{"formula": "orthorhombic K3SbS4", "sg": "Cmc21, #36", "xc": "r²SCAN+rVV10", "volume of the unit cell [Å³]": 908.2, "number of atoms in the cell": 32}
{"formula": "CsCl-type RuSi", "sg": "Pm-3m, #221", "xc": "PET-OMAD-S (machine-learned potential)", "conventional cell volume [Å³]": 24.61, "number of atoms in the cell": 2, "volume per atom [Å³]": 12.30}
{"formula": "orthorhombic Hf3WCo2Ge3", "sg": "Amm2, #38", "xc": "DFT (PBEsol)", "cell volume V [Å³]": 277.0, "number of atoms in the cell": 18}
{"formula": "rhombohedral MnHf(BO3)2", "sg": "R-3, #148", "xc": "r²SCAN+U", "unit cell volume (hexagonal axes, 30 atoms) [Å³]": 309.9}
{"formula": "cubic LiSrBi", "sg": "F-43m, #216", "xc": "r2SCAN meta-GGA", "cell volume V [Å³]": 427.2, "number of atoms in the cell": 12, "volume per atom [Å³]": 35.60}
{"formula": "rhombohedral Ga2Al5P7", "sg": "R3m, #160", "xc": "GFN1-xTB (tight binding)", "volume of the unit cell (hexagonal axes, 42 atoms) [Å³]": 911.8}
{"formula": "WCo2Al3", "sg": "P4/mmm", "xc": "mBEEF", "volume of the conventional unit cell (Z = 1) [Å³]": 74.22, "volume per atom [Å³]": 12.37}
{"formula": "orthorhombic Pb3CdTe4", "sg": "Pmmm, #47", "xc": "HSE06 hybrid DFT", "unit-cell volume (Z = 1) [Å³]": 263.5}